DFT results

crystal	space group	theory	remark	result
Co3Ru	P-6m2	r2SCAN	other calculations of this phase find no net moment	total spin moment 5.02 μB per formula unit
C3Hf2Ta2	C2/m	PBEsol	-	magnetic moment per formula unit 0.00 μB
MnFeGa2	P4/mmm	r2SCAN	-	total spin moment 0.00 μB/formula unit
O4ReTi	Cmmm	r2SCAN	-	net moment 0.00 μB per formula unit
Al5Co2Ni2Pt	Amm2	vdW-DF-cx	-	magnetic moment 0.20 μB per formula unit
Ag2AuCuF6	P-1	r2SCAN	-	net moment 0.00 μB per formula unit
Li17Mg12	I-43m	PBEsol	-	magnetic moment 0.00 μB/formula unit
CaRuO3	I4/mcm	HSE06	-	net moment 2.0 μB/formula unit
GdZrB4	P6/mmm	r2SCAN	-	net moment 0.00 μB per formula unit
NaCu2S2	I4/mmm	r2SCAN	-	net magnetic moment 0.00 μB/formula unit
Fe5Ge3	I4/mcm	PBEsol	another spin order may be lower	magnetic moment per formula unit 9.24 μB
HoPdZn	P-62m	r2SCAN	4f moments left out	net magnetic moment 0.00 μB per formula unit
F6FeTl	R-3	LDA	other calculations of this phase find no net moment	net magnetic moment per formula unit 4.99 μB
CoP	Pnma	vdW-DF2	-	total magnetic moment 0.29 μB per formula unit
IrSb2O5	P21/c	r²SCAN+rVV10	the magnetic order is undecided	magnetic moment 0.20 μB/formula unit
CoFePd	Imm2	PBE	another spin order may be lower	total magnetic moment per formula unit 4.77 μB
Bi24O41Ta2	P222	r2SCAN	-	magnetic moment per formula unit 0.00 μB
Fe8MnPd3	Pmmm	r2SCAN	another spin order may be lower	magnetic moment per formula unit 28.53 μB
BeF6Zr	Fm-3m	PBE	-	magnetic moment per formula unit 0.00 μB
L12 Fe3Ni	Pm-3m	r2SCAN	-	total spin moment 9.13 μB per formula unit
H5NiTi4	P-4m2	r2SCAN	-	net moment 0.00 μB per formula unit
Al3O6V	Pc	r2SCAN	other calculations of this phase find no net moment	total spin moment 2.0 μB/formula unit
GaNbRhRu	F-43m	r2SCAN	-	net magnetic moment per formula unit 0.89 μB
CrRuP	Pnma	r²SCANh	-	net magnetic moment 0.00 μB/formula unit